Computed values

Compound & Space group & Method & Result \\
\hline
triclinic MnTa$_{3}$P$_{6}$O$_{24}$ & P1, No. 1 & r2SCAN+U & volume of the conventional unit cell (Z = 1) 476.0 Å³; volume per atom 14.00 Å³ \\
Sc3BiSe2 & Immm & SevenNet-l3i5 (machine-learned potential) & unit-cell volume 271.2 Å³; number of formula units Z 2; volume per atom 22.60 Å³ \\
Cd4Te3Se & P-43m & PET-OMAD-S (machine-learned potential) & cell volume V (8 atoms) 261.4 Å³ \\
monoclinic PbCdSe$_{2}$ & C2/m, No. 12 & rev-vdW-DF2 & unit cell volume (24 atoms) 644.6 Å³; volume per atom 26.86 Å³ \\
Sr3Nb2O8 & R-3m & r²SCAN & volume of the conventional unit cell (hexagonal axes) 611.5 Å³; number of atoms in the cell 39 \\
phase II cesium nitrate & - & B3LYP & unit-cell volume 865.4 Å³; number of atoms in the cell 45; volume per atom 19.23 Å³ \\
monoclinic Ag$_{6}$Au$_{3}$Cu & C2, No. 5 & MACE-MPA-0 (machine-learned potential) & volume of the conventional unit cell 349.4 Å³; number of atoms in the cell 20 \\
zincblende gallium arsenide & - & SCAN & volume of the conventional unit cell 182.6 Å³; number of formula units Z 4; volume per atom 22.82 Å³ \\